{"formula": "Pt3Cd2P", "sg": "P4132", "xc": "r²SCAN", "cell volume [Å³]": 394.6, "number of atoms in the cell": 24}
{"formula": "PbCu2MgSe4", "sg": "I-4", "xc": "r²SCAN", "cell volume (Z = 2) [Å³]": 397.3}
{"formula": "NaBa7N2", "sg": "P-6m2", "xc": "r2SCAN+rVV10", "cell volume (10 atoms) [Å³]": 454.3}
{"formula": "Ga3Al5N7P", "sg": "P3m1", "xc": "r²SCAN", "cell volume [Å³]": 187.0, "number of formula units Z": 1}
{"formula": "Sr6Ni", "sg": "Pnma", "xc": "PBEsol", "cell volume (Z = 4) [Å³]": 1259, "volume per atom [Å³]": 44.95}
{"formula": "AuV3O6", "sg": "C2/m", "xc": "r2SCAN+U", "cell volume (160 atoms) [Å³]": 1733, "volume per atom [Å³]": 10.83}
{"formula": "NaB6", "sg": "Pm-3m", "xc": "r2SCAN+rVV10", "cell volume (7 atoms) [Å³]": 71.26}
{"formula": "galena (lead sulfide)", "xc": "LDA", "cell volume (8 atoms) [Å³]": 199.7, "volume per atom [Å³]": 24.96}